Computed values

According to HSE06 + SOC, conduction electrons in ZnGe(PO$_4$)$_2$ in C2/m has a highest power factor over relaxation time (300 K) of 2.8 ×10¹⁰ W/(m K² s), a highest power factor over relaxation time (600 K) of 7.7 ×10¹⁰ W/(m K² s) and a highest power factor over relaxation time (900 K) of 14 ×10¹⁰ W/(m K² s). According to HSE06 + SOC, conduction electrons in MgHgZn$_2$Se$_4$ in I$\bar{4}$2m has a highest power factor over relaxation time (300 K) of 1.5 ×10¹⁰ W/(m K² s), a highest power factor over relaxation time (600 K) of 4.1 ×10¹⁰ W/(m K² s) and a highest power factor over relaxation time (900 K) of 7.3 ×10¹⁰ W/(m K² s). At the r²SCAN + SOC level, conduction electrons in BaAg$_2$SiSe$_4$ in I222 (remark: The undoped crystal's own electrons and holes change the coefficient by 10 μV/K or more up to 10¹⁸ per cm³ at 900 K, and the second set's often at heavier doping and lower temperature too. Those values hang on the gap, and on giving electrons and holes the same relaxation time. r2SCAN usually makes a gap too narrow. HSE06 gives these bands a gap of 1.23 eV) shows a highest power factor over relaxation time (with a coefficient of at least 100 microvolt per K, 300 K) of 2.1 ×10¹⁰ W/(m K² s), a highest power factor over relaxation time (with a coefficient of at least 100 microvolt per K, 600 K) of 9.1 ×10¹⁰ W/(m K² s) and a highest power factor over relaxation time (with a coefficient of at least 100 microvolt per K, 900 K) of 20 ×10¹⁰ W/(m K² s). At the HSE06 + SOC level, holes in Zn$_2$BeO$_3$ in Imm2 shows a highest power factor over relaxation time (300 K) of 9.5 ×10¹⁰ W/(m K² s), a highest power factor over relaxation time (600 K) of 25 ×10¹⁰ W/(m K² s) and a highest power factor over relaxation time (900 K) of 43 ×10¹⁰ W/(m K² s). According to r²SCAN + SOC, conduction electrons in BaGaGeH in P3m1 (remark: The undoped crystal's own electrons and holes change the coefficient by 10 μV/K or more up to 10¹⁸ per cm³ at 900 K, and the second set's often at heavier doping and lower temperature too. Those values hang on the gap, and on giving electrons and holes the same relaxation time. r2SCAN usually makes a gap too narrow. HSE06 gives these bands a gap of 0.81 eV) has a highest power factor over relaxation time (with a coefficient of at least 100 microvolt per K, 300 K) of 15 ×10¹⁰ W/(m K² s). At the r²SCAN + SOC level, holes in Cu$_2$ZnSiTe$_3$S in Cm (remark: The undoped crystal's own electrons and holes change the coefficient by 10 μV/K or more up to 10¹⁸ per cm³ at 600 K and up to 10¹⁹ at 900 K, and the second set's often at heavier doping and lower temperature too. Those values, of which some even have their sign reversed, hang on the gap, and on giving electrons and holes the same relaxation time. r2SCAN usually makes a gap too narrow. HSE06 gives these bands a gap of 1.02 eV) shows a highest power factor over relaxation time (300 K) of 13 ×10¹⁰ W/(m K² s), a highest power factor over relaxation time (600 K) of 37 ×10¹⁰ W/(m K² s) and a highest power factor over relaxation time (900 K) of 60 ×10¹⁰ W/(m K² s). According to r²SCAN + SOC, conduction electrons in La$_2$ScRhO$_6$ in P2$_1$/c has a highest power factor over relaxation time (300 K) of 26 ×10¹⁰ W/(m K² s), a highest power factor over relaxation time (600 K) of 52 ×10¹⁰ W/(m K² s) and a highest power factor over relaxation time (900 K) of 68 ×10¹⁰ W/(m K² s). According to HSE06 + SOC, holes in wolframite-type indium niobate has a highest power factor over relaxation time (300 K) of 21 ×10¹⁰ W/(m K² s), a highest power factor over relaxation time (600 K) of 37 ×10¹⁰ W/(m K² s) and a highest power factor over relaxation time (900 K) of 42 ×10¹⁰ W/(m K² s). At the r²SCAN + SOC level, holes in sodium tetrathiostannate in P$\bar{4}$2$_1$c shows a highest power factor over relaxation time (300 K) of 9.9 ×10¹⁰ W/(m K² s), a highest power factor over relaxation time (600 K) of 21 ×10¹⁰ W/(m K² s) and a highest power factor over relaxation time (900 K) of 27 ×10¹⁰ W/(m K² s). At the r²SCAN + SOC level, electrons in Cu2In2Te3S in C2 (remark: The undoped crystal's own electrons and holes change the coefficient by 10 μV/K or more up to 10¹⁸ per cm³ at 600 K and up to 10¹⁹ at 900 K, and the second set's often at heavier doping and lower temperature too. Those values hang on the gap, and on giving electrons and holes the same relaxation time. r2SCAN usually makes a gap too narrow. HSE06 gives these bands a gap of 0.85 eV) shows a highest power factor over relaxation time (with a coefficient of at least 100 microvolt per K, 300 K) of 0.93 ×10¹⁰ W/(m K² s) and a highest power factor over relaxation time (with a coefficient of at least 100 microvolt per K, 600 K) of 11 ×10¹⁰ W/(m K² s). According to r²SCAN + SOC, conduction electrons in In$_2$TeSe$_4$ in I4/m has a highest power factor over relaxation time (with a coefficient of at least 100 microvolt per K, 300 K) of 7.8 ×10¹⁰ W/(m K² s) and a highest power factor over relaxation time (with a coefficient of at least 100 microvolt per K, 600 K) of 22 ×10¹⁰ W/(m K² s). According to r²SCAN + SOC, holes in MgBeTe$_2$ in P$\bar{4}$m2 has a highest power factor over relaxation time (with a coefficient of at least 100 microvolt per K, 300 K) of 5.0 ×10¹⁰ W/(m K² s) and a highest power factor over relaxation time (with a coefficient of at least 100 microvolt per K, 600 K) of 23 ×10¹⁰ W/(m K² s).